CHGNet 0.3.0 (machine-learned potential) predicts that Cs2K2Cd4AsP3 in Cm has a unit-cell volume of 771.5 Å³ and a number of atoms in the cell of 24.
PBE+D3 predicts that Ge5 Pb1 in C2/m, #12 has a unit-cell volume (24 atoms) of 636.3 Å³.
PBEsol+D4 gives Al2 As4 B1 Ga1 in Pmm2, #25 a unit-cell volume of 159.0 Å³ and a number of formula units Z of 1.
r²SCAN+rVV10 predicts that BGSe in Pmn21, #31 has a unit-cell volume of 622.6 Å³ and a number of formula units Z of 2.
rVV10 gives Hf1 S6 Sn1 Zr1 in Cm, #8 a unit-cell volume of 421.0 Å³ and a number of atoms in the cell of 18.
r²SCAN+rVV10 predicts that Sc2 Se5 Si1 in P63/mmc, #194 has a unit-cell volume (16 atoms) of 397.4 Å³ and a volume per atom of 24.84 Å³.
GFN1-xTB (tight binding) predicts that hexagonal diamond silicon has a unit-cell volume of 88.10 Å³ and a number of atoms in the cell of 4.
MACE-MPA-0 (machine-learned potential) predicts that LiTiNO in P-6m2 has a unit-cell volume of 41.34 Å³, a number of atoms in the cell of 4 and a volume per atom of 10.33 Å³.
PET-OMat-S (machine-learned potential) predicts that As1 Ce2 N1 in R-3m, #166 has a unit-cell volume (hexagonal axes, Z = 3) of 247.9 Å³.
r2SCAN predicts that Cd1 Na1 Sb1 in Pnma, #62 has a unit-cell volume of 322.9 Å³ and a number of atoms in the cell of 12.
PBEsol predicts that zinc-blende manganese mononitride in F-43m, #216 has a unit-cell volume (8 atoms) of 74.24 Å³.
r2SCAN predicts that Bi3 Cs1 F10 in Fm-3m, #225 has a unit-cell volume (Z = 8) of 1775 Å³.
r2SCAN gives Pd9 Y2 Zr1 in P4/mmm, #123 a unit-cell volume (Z = 1) of 201.0 Å³ and a volume per atom of 16.75 Å³.
PET-OMAD-S+D3(BJ) (machine-learned potential) gives silica in P213, #198 a unit-cell volume of 341.5 Å³ and a number of atoms in the cell of 24.
PET-OMat-S (machine-learned potential) predicts that Cl6 Cs2 Li1 Tl1 in Fm-3m, #225 has a unit-cell volume (40 atoms) of 1191 Å³.
r2SCAN predicts that IrPd2Ga8 in C2/m has a unit-cell volume of 360.8 Å³ and a number of formula units Z of 2.
r²SCAN+rVV10 gives CsSbSe2 in P21/c a unit-cell volume (16 atoms) of 562.7 Å³ and a volume per atom of 35.17 Å³.
r²SCAN+rVV10 predicts that C3 Sc3 Ta1 in P21/m, #11 has a unit-cell volume (Z = 2) of 193.8 Å³.
LDA predicts that Li3 Na1 S2 in Fd-3m, #227 has a unit-cell volume of 1525 Å³, a number of formula units Z of 16 and a volume per atom of 15.89 Å³.
PET-OMAD-S (machine-learned potential) predicts that rubidium iodide in P63/mmc, #194 has a unit-cell volume of 193.7 Å³, a number of formula units Z of 2 and a volume per atom of 48.42 Å³.
PBEsol gives hexagonal silver nickelate in P63/mmc, #194 a unit-cell volume (Z = 2) of 88.77 Å³.
r²SCAN+rVV10 gives Co2MnF6 in Immm a unit-cell volume (Z = 2) of 188.8 Å³.
r2SCAN predicts that Ga1 Pt2 Sr2 in Immm, #71 has a unit-cell volume (Z = 2) of 237.1 Å³ and a volume per atom of 23.71 Å³.
r2SCAN predicts that Co3 Fe4 Si1 in R-3m, #166 has a unit-cell volume (hexagonal axes) of 267.8 Å³ and a number of atoms in the cell of 24.